Calculated properties

PET-MAD-S 1.6 (machine-learned potential) predicts that Bi7As [R3m, no. 160] has a unit cell volume (hexagonal axes, Z = 3) of 842.8 Å³.

DFT (PBE) predicts that LiCdF3 [Pm-3m] has a conventional cell volume (Z = 1) of 52.42 Å³.

DFT (PBEsol) gives FePt2Zn [P4/mmm] a cell volume (Z = 1) of 54.81 Å³ and a volume per atom of 13.70 Å³.

rVV10 gives TaVN2 [P-6m2, no. 187] a cell volume V of 40.30 Å³ and a number of formula units Z of 1.

r2SCAN meta-GGA predicts that TaVSi2P2 [P4mm, no. 99] has a volume of the unit cell (6 atoms) of 84.96 Å³.

r2SCAN+rVV10 gives NaLaSe2 [R-3m, no. 166] a unit cell volume (hexagonal axes) of 336.4 Å³, a number of atoms in the cell of 12 and a volume per atom of 28.03 Å³.

SCAN+rVV10 gives Ti3SO5 [P31m, no. 157] a cell volume of 127.6 Å³, a number of atoms in the cell of 9 and a volume per atom of 14.18 Å³.

HSE06 hybrid DFT gives AgVGe [P4/nmm, no. 129] a unit cell volume (6 atoms) of 98.71 Å³ and a volume per atom of 16.45 Å³.

r2SCAN meta-GGA gives BaPbTi2O6 [Amm2, no. 38] a unit-cell volume (20 atoms) of 255.4 Å³ and a volume per atom of 12.77 Å³.

r2SCAN meta-GGA predicts that Mg3Al4Rh(HPO4)4(PO4)4·8H2O [P1, no. 1] has a volume of the conventional unit cell (Z = 1) of 759.2 Å³.

r2SCAN meta-GGA gives Bi5Sb3 [R3m] a cell volume V (hexagonal axes, Z = 3) of 839.3 Å³.

PET-OMat-S+D3(BJ) (machine-learned potential) predicts that Ga2AlB3N6 [P-62m, no. 189] has a conventional cell volume of 153.4 Å³ and a number of formula units Z of 1.

r2SCAN meta-GGA predicts that BaGeBr6 [Fm-3m] has a volume of the conventional unit cell (32 atoms) of 1453 Å³ and a volume per atom of 45.42 Å³.

HSE06 hybrid DFT predicts that Mg2Si [Fm-3m, no. 225] has a unit cell volume (12 atoms) of 254.5 Å³ and a volume per atom of 21.21 Å³.

PET-OMAD-S (machine-learned potential) gives Sc4ZrRu5 [P4/mmm] a volume of the unit cell of 160.4 Å³ and a number of atoms in the cell of 10.

r2SCAN meta-GGA gives TaSi7C8 [R3m, no. 160] a volume of the unit cell (hexagonal axes, Z = 3) of 520.3 Å³ and a volume per atom of 10.84 Å³.

r2SCAN meta-GGA gives CdGa4P4S [R3m, no. 160] a cell volume (hexagonal axes, Z = 3) of 633.3 Å³ and a volume per atom of 21.11 Å³.

DFT (PBE) predicts that Zr2Si2SO7 [Cm, no. 8] has a cell volume of 305.5 Å³ and a number of formula units Z of 2.

r2SCAN meta-GGA predicts that Co5CdIn10 [P2/m, no. 10] has a unit cell volume of 316.3 Å³, a number of formula units Z of 1 and a volume per atom of 19.77 Å³.

DFT (PBE) predicts that PbSnSSe [R3m, no. 160] has a cell volume V (hexagonal axes) of 329.5 Å³ and a number of formula units Z of 3.

optB88-vdW gives Ta3Nb2Si2C3 [Imm2, no. 44] a unit cell volume of 271.7 Å³ and a number of formula units Z of 2.

r2SCAN+D3(BJ) predicts that PSe2 [C2, no. 5] has a unit cell volume of 632.1 Å³, a number of formula units Z of 8 and a volume per atom of 26.34 Å³.

r2SCAN+rVV10 gives Al2Se3 [Cc, no. 9] a cell volume V (20 atoms) of 495.5 Å³.

r2SCAN meta-GGA gives Fr2Cs3NaH6 [Cm] a unit cell volume (24 atoms) of 711.3 Å³.

r2SCAN+rVV10 gives MgHgSe2 [P-4m2, no. 115] a unit cell volume of 109.6 Å³ and a number of formula units Z of 1.

HSE06 hybrid DFT gives ordered BaHf0.5Ti0.5RhP2 [C222, no. 21] a volume of the conventional unit cell (20 atoms) of 424.9 Å³ and a volume per atom of 21.24 Å³.

DFT (PBE) gives Ga3PAs2 [P6_3mc, no. 186] a cell volume V (12 atoms) of 276.6 Å³.

r2SCAN meta-GGA gives ordered In0.5Al0.5P [P3m1, no. 156] a conventional cell volume of 91.90 Å³ and a number of atoms in the cell of 4.

PET-OMat-S (machine-learned potential) predicts that HgMn3Se3Te [P3m1] (remark: not the ground state) has a unit cell volume of 227.8 Å³ and a number of atoms in the cell of 8.

rev-vdW-DF2 gives Al2Ga2Sb3P [Cmm2, no. 35] a cell volume of 434.1 Å³ and a number of formula units Z of 2.

MACE-MPA-0 (machine-learned potential) gives ordered ZnSn0.5Si0.5O3 [R3, no. 146] a cell volume (hexagonal axes) of 305.8 Å³, a number of atoms in the cell of 30 and a volume per atom of 10.19 Å³.

HSE06 hybrid DFT gives TiTa2W8 [C2/m, no. 12] a unit cell volume (Z = 2) of 354.5 Å³.